Simulation summary

| Compound | Symmetry | Case | Functional | Result |
|---|---|---|---|---|
| monoclinic ordered In0.25Al0.25Ga0.5Te0.25Se0.75 | Cm | - | LDA | formation energy -0.5 eV per atom |
| monoclinic CsRb2CeCl6 | P21/c | - | r2SCAN+U | field gradient Vzz (Cs) -5.48 ×10²¹ V/m²; field gradient's asymmetry (Cs) 0.46; quadrupole coupling size (Cs) 0.454 MHz; highest NQR line (Cs) 0.095 MHz; field gradient Vzz (Rb) 2.81 ×10²¹ V/m²; field gradient's asymmetry (Rb) 0.59 |
| Al1.875Co0.125O3 | R-3c | random alloy | HSE06 | calculated band gap with spin-orbit coupling 4.82 eV |
| TaRhB2 | Pnma | - | r2SCAN | resistivity times mean free path along worst axis 24.5 ×10⁻¹⁶ Ω m² |